DFT results

| formula | space group | system | functional | remark | result |
|---|---|---|---|---|---|
| AgYO2 | P6_3/mmc, no. 194 | - | r2SCAN | - | electron Fröhlich mass 0.67 m0 |
| ZnBaTe2O7 | Ama2, no. 40 | O-site C, site 4b at 0.25 0.48 0.97 | r2SCAN with HSE06 band edges | further charges may be stable | N_unpaired (q = +4) 0.00; N_unpaired (q = +3) 1; N_unpaired (q = +2) 0.00; N_unpaired (q = 0) 0.00 |
| FeTeO3F | P2_1/c, no. 14 | (001)-oriented surface, 18.5 Å film | PBEsol | not the ground state | largest atomic spin magnetic moment 3.856 μB |
| CdNa2SiSe4 | I-4, no. 82 | - | PET-OMat-S+D3(BJ) (machine-learned potential) | doubtful: it relaxed to a cell whose proportions differ from the given one's by over 8%; without LO-TO splitting | ω_max(Γ) 415 1/cm |
| AlSiCN | P3m1 | +2.4% biaxial strain in the (0001) plane, other dimensions held | r2SCAN50 | - | computed Eg 7.16 eV |
| Zn2Pb3S5 | C2/m, no. 12 | (010)-oriented surface, 6.1 Å film | rev-vdW-DF2 | - | computed smallest direct gap 0.847 eV |
| PdZrHfMg | P4mm, no. 99 | Hf-site Ti, 1 in 8 | BEEF-vdW | - | N(E) within ~0.4 eV of EF 0.627 states/eV per atom |
| AlMgLiH6 | P321, no. 150 | - | r2SCAN | - | mean onsite force constant of the lithium atoms 48 N/m; mean onsite force constant of the magnesium atoms 104 N/m; mean onsite force constant of the aluminum atoms 244 N/m; mean onsite force constant of the hydrogen atoms 78 N/m |